Calculated properties

formula	space group	method	remark	result
Fe-Sn compound Fe3Sn	Fm-3m	PW91	-	net magnetisation 6.15 μB per formula unit
Sc2WC2N	P-3m1	revTPSS	-	net moment 0.00 μB/formula unit
Hf3Mn3Ru4Ir2	P4/mmm	r2SCAN+rVV10	another spin order may be lower	total magnetic moment 11.72 μB per formula unit
FePdF6 (iron palladium fluoride)	R-3	r2SCAN+U	-	net moment per formula unit 4.0 μB
Sc3CO2	P-3m1	r2SCAN meta-GGA	-	net magnetic moment 0.00 μB/formula unit
V9Te8	P3m1	r2SCAN meta-GGA	-	total spin moment 5.00 μB/formula unit
rutile-type FeF2	-	LAK	in its own antiferromagnetic order	total magnetic moment 0.00 μB per formula unit
Mg2IrH6 (magnesium iridium hydride)	Fm-3m	r2SCAN meta-GGA	-	magnetic moment 0.00 μB/formula unit
Ti-V-Tc compound TiV2Tc3	Cmmm	r2SCAN meta-GGA	-	total magnetic moment per formula unit 0.00 μB
P2Te3	P2_1/c	HSE06+D3	-	magnetic moment 0.00 μB/formula unit
CsCo3O6 (cesium cobalt oxide)	C2/m	HSE06 hybrid DFT	other calculations of this phase find no net moment	net magnetisation 2.0 μB per formula unit
K2AuCoO4 (potassium gold cobalt oxide)	Pm	LDA+U	-	magnetic moment 0.00 μB/formula unit
Sc3AsTe2	R-3m	r2SCAN meta-GGA	-	total spin moment 0.00 μB/formula unit
Bi2CrS4Cl	C2/m	r2SCAN+rVV10	-	net moment 0.00 μB/formula unit
Zr3Nb2Sn2As (zirconium niobium tin arsenide)	P4/mmm	r2SCAN meta-GGA	-	net moment per formula unit 0.00 μB
B2 MnNi	Pm-3m	DFT-LDA	not the ground state	total magnetic moment 0.00 μB per formula unit
Rb2PuZrTe4 (rubidium plutonium zirconium telluride)	P2/m	r2SCAN+rVV10	-	magnetic moment per formula unit 6.0 μB
CrAsO4	P2_1/c	PBE+U	-	magnetic moment 0.00 μB per formula unit
Ag3VO4	I-42m	r2SCAN+rVV10	-	net magnetisation per formula unit 0.00 Bohr magnetons
CrB-type YSi	Cmcm	r2SCAN meta-GGA	-	total magnetic moment 0.00 μB/formula unit
ScC	Pnma	r2SCAN meta-GGA	-	total spin moment 0.00 μB/formula unit
Sr2CuO2Br	R-3m	r2SCANh	-	total spin moment 0.00 μB per formula unit
RbNa5As2 (rubidium sodium arsenide)	R-3m	r2SCAN+rVV10	-	total spin moment per formula unit 0.00 μB
CsNa4Cl5 (cesium sodium chloride)	Pmmn	r2SCAN+rVV10	-	magnetic moment per formula unit 0.00 μB
Eu4SrO5 (europium strontium oxide)	I4/m	PBE+U	-	magnetic moment 28.0 μB/formula unit
LiThCu2P2	P-3m1	r2SCAN meta-GGA	-	magnetic moment 0.00 μB per formula unit
Bi4In2Se9	P-3c1	HSE06+D3	-	net magnetisation 0.00 μB per formula unit
BiAl3Te6 (bismuth aluminum telluride)	P1	r2SCAN+rVV10	-	net magnetic moment 0.00 μB per formula unit
KBaMg2Si2 (potassium barium magnesium silicide)	P4mm	r2SCAN meta-GGA	-	total magnetic moment 0.00 μB per formula unit
SrFeNSe2	P4/mmm	DFT (PBEsol)	another spin order may be lower	magnetic moment per formula unit 1.34 μB
Fe-Pt-Ni compound FePt2Ni	P4/mmm	optPBE-vdW	-	net magnetisation 4.61 μB per formula unit
BiSb3Te6	R3m	r2SCAN+D4	-	total magnetic moment 0.00 μB per formula unit